Computed values

We ran r2SCAN meta-GGA on cubic BeK2Si4 (space group F-43m) and found that its unit cell volume is 635.0 Å³ and its number of formula units Z is 4.
We ran DFT (PBE) on monoclinic B2BeLiN3 (space group C2) and found that its unit cell volume is 135.8 Å³, its number of formula units Z is 2 and its volume per atom is 9.700 Å³.